Computed values

When GdB6 (space group Pm-3m) is calculated with r2SCAN meta-GGA, the slope of ln(magnetic moment) vs. ln(volume) is 0.02 and the bulk modulus of elasticity is 178 GPa. Experiment gives it a bulk modulus of 190 GPa (single crystal, 298 K, X-ray compression).

When ScMnCo (space group Imma) is calculated with r2SCAN meta-GGA, the slope of ln(magnetic moment) vs. ln(volume) is 0.85 and the bulk modulus of elasticity is 103 GPa.

We ran r2SCAN meta-GGA on CaLa$_{3}$Sn$_{2}$ (space group Ibam) and found that its slope of ln(magnetic moment) vs. ln(volume) is 0.22 and its bulk modulus of elasticity is 44.2 GPa.

We ran r2SCAN meta-GGA on Cr$_{2}$Pd$_{9}$Te (space group P4/mmm) and found that its slope of ln(magnetic moment) vs. ln(volume) is 0.52 and its bulk modulus of elasticity is 159 GPa.

When RhCu$_{5}$Au$_{4}$ (space group P4/mmm) is calculated with r2SCAN meta-GGA, the slope of ln(magnetic moment) vs. ln(volume) is 2.86 and the bulk modulus of elasticity is 165 GPa.

When Y$_{2}$Co$_{3}$IrP$_{4}$ (space group P$\bar{4}$m2) is calculated with r2SCAN meta-GGA, the slope of ln(magnetic moment) vs. ln(volume) is 11.9 and the bulk modulus of elasticity is 170 GPa.

When Ti$_{3}$Fe$_{2}$Co (space group P4/mmm) is calculated with r2SCAN meta-GGA, the slope of ln(magnetic moment) vs. ln(volume) is 5.49 and the bulk modulus of elasticity is 132 GPa.